Calculated properties

At the hybrid DFT (HSE06) level, In4NP3 in R3m, #160 shows a conventional cell volume (hexagonal axes, Z = 3) of 551.7 Å³ and a volume per atom of 22.99 Å³.